EV93 predicts that the (10-11) surface of α-quartz GeO2 in P3121 (6.9 Å film) has a valence band maximum below the vacuum level of 7.19 eV. r2SCAN+rVV10 gives monoclinic HfTeO5(11-2) surface in C2/c, No. 15 a valence band maximum below the vacuum level of 7.24 eV.